Calculated properties

According to r2SCAN meta-GGA, Mg2PN3 [Cmc21] has a hole polaron coupling constant α of 2.1 and a dimensionless Fröhlich coupling strength for conduction electrons of 1.1. At the r2SCAN meta-GGA level, ZnCu₂SiTe₂S₂ [C2] shows a hole polaron coupling constant α of 0.49 and a dimensionless Fröhlich coupling strength for conduction electrons of 0.21.